Calculated properties

## Ba2CaFeO6 (Fm-3m, No. 225)
r2SCAN+U results
intraband plasma frequency: 1.65 eV
Fermi velocity vF (rms): 1.80 ×10⁵ m/s
bulk resistivity × electron mean free path: 34.4 ×10⁻¹⁶ Ω m²
transport spin polarization Pt: -100 %

## V6WMn2 (C2/m, No. 12)
r²SCAN results
intraband plasma frequency: 4.94 eV
Fermi velocity vF (rms): 4.01 ×10⁵ m/s
bulk resistivity × electron mean free path: 8.90 ×10⁻¹⁶ Ω m²
lowest Drude plasma frequency: 4.34 eV
ωp,max: 5.77 eV
ρλ product along the best axis: 6.51 ×10⁻¹⁶ Ω m²

## CaMnGe3 (P63/mmc, No. 194)
r²SCAN results
intraband plasma frequency: 3.05 eV
Fermi velocity vF (rms): 5.31 ×10⁵ m/s
bulk resistivity × electron mean free path: 29.5 ×10⁻¹⁶ Ω m²
lowest Drude plasma frequency: 2.93 eV
ωp,max: 3.29 eV
ρλ product along the best axis: 23.6 ×10⁻¹⁶ Ω m²

## BaAuSn2 (C2/c)
r²SCAN results
intraband plasma frequency: 3.27 eV
Fermi velocity vF (rms): 5.80 ×10⁵ m/s
bulk resistivity × electron mean free path: 28.0 ×10⁻¹⁶ Ω m²
lowest Drude plasma frequency: 2.71 eV
ωp,max: 4.08 eV
ρλ product along the best axis: 18.4 ×10⁻¹⁶ Ω m²